CdHg3Se4 (space group P-43m)
functional: LDA
volume of the unit cell: 223.9 Å³
number of formula units Z: 1

SrSbBr (space group Fdd2)
functional: PET-MAD-S 1.6 (machine-learned potential)
volume of the unit cell: 848.8 Å³
number of formula units Z: 8

Ta4CS5 (space group C2/m)
functional: PBEsol
volume of the unit cell: 332.3 Å³
number of atoms in the cell: 20

TaMo2W3 (space group P4/mmm)
functional: MACE-MPA-0 (machine-learned potential)
volume of the unit cell: 97.32 Å³
number of atoms in the cell: 6

GeGaBiSe (space group P3m1)
functional: rev-vdW-DF2
volume of the unit cell (4 atoms): 113.3 Å³

ordered Mn8Sn0.5Ge0.5 (space group C2/m)
functional: PET-OMat-S (machine-learned potential)
volume of the unit cell (36 atoms): 414.8 Å³

orthorhombic Ba2SiO4 (space group Pnma)
functional: PBE0
volume of the unit cell: 447.7 Å³
number of atoms in the cell: 28
volume per atom: 15.99 Å³

LaTe2S (space group Cmcm)
functional: r²SCAN+rVV10
volume of the unit cell (Z = 4): 459.0 Å³

Ni2Pt (space group C2/m)
functional: r2SCAN
volume of the unit cell (24 atoms): 296.6 Å³
volume per atom: 12.36 Å³

BaFe2SnO6 (space group P4/mmm)
functional: PBE
volume of the unit cell: 118.6 Å³
number of formula units Z: 1

LiRuO3 (space group P2_1/m)
functional: optPBE-vdW
volume of the unit cell (10 atoms): 117.7 Å³

AuBiOSe (space group Cmme)
functional: MACE-MPA-0 (machine-learned potential)
volume of the unit cell: 323.3 Å³
number of atoms in the cell: 16
volume per atom: 20.21 Å³

ordered Hf0.5Zr0.5GeO4 (space group Amm2)
functional: MACE-MPA-0 (machine-learned potential)
volume of the unit cell (24 atoms): 262.6 Å³

PbMgAsO4F (space group C2/c)
functional: HSE06
volume of the unit cell (Z = 4): 429.2 Å³

Bi2O2Se (space group I4/mmm)
functional: SCAN+rVV10
volume of the unit cell (Z = 2): 184.0 Å³
volume per atom: 18.40 Å³

Cd4Te3S (space group Amm2)
functional: MACE-MPA-0 (machine-learned potential)
volume of the unit cell: 570.3 Å³
number of atoms in the cell: 16

ordered Mg0.2Zn0.4Hg0.4S0.6Se0.4 (space group C2)
functional: HSE06
volume of the unit cell: 962.2 Å³
number of atoms in the cell: 40

MgCo (space group P4/mmm)
functional: PET-OMat-S (machine-learned potential)
volume of the unit cell (Z = 1): 28.35 Å³

CaZrN2 (space group R-3m)
functional: PET-OMat-S (machine-learned potential)
volume of the unit cell (hexagonal axes, Z = 3): 161.1 Å³

MoPt2-type WPt2
functional: r2SCAN
volume of the unit cell (6 atoms): 90.90 Å³

ordered Hf0.75Zr0.25O2 (space group Amm2)
functional: PBEsol
volume of the unit cell (24 atoms): 260.8 Å³

Ag5Cu (space group P4/mmm)
functional: TM
volume of the unit cell: 95.22 Å³
number of formula units Z: 1
volume per atom: 15.87 Å³

cubic LaAlO3 (space group Pm-3m)
functional: r2SCAN
volume of the unit cell: 54.17 Å³
number of atoms in the cell: 5

quartz-type GeO2
functional: PBEsol
volume of the unit cell (Z = 3): 122.6 Å³

YCoNiB2 (space group I-4m2)
functional: PBEsol
volume of the unit cell (10 atoms): 113.7 Å³

double perovskite Sr2YTaO6
functional: r²SCAN+rVV10
volume of the unit cell: 279.4 Å³
number of atoms in the cell: 20

PbSnO3 (space group I4/mcm)
functional: AM05
volume of the unit cell: 276.1 Å³
number of atoms in the cell: 20

KAu4In6 (space group P-6m2)
functional: r2SCAN
volume of the unit cell: 256.3 Å³
number of atoms in the cell: 11
volume per atom: 23.30 Å³

Cu2Al2SeTe3 (space group C2)
functional: SG4
volume of the unit cell: 404.0 Å³
number of formula units Z: 2

ZrPtSe4 (space group C2/m)
functional: rev-vdW-DF2
volume of the unit cell (12 atoms): 282.0 Å³

NaCrBr4 (space group C2/m)
functional: r²SCAN+U+rVV10
volume of the unit cell: 321.6 Å³
number of formula units Z: 2

Ca2La3Fe3O12 (space group P1)
functional: r2SCAN
volume of the unit cell (Z = 1): 248.4 Å³
volume per atom: 12.42 Å³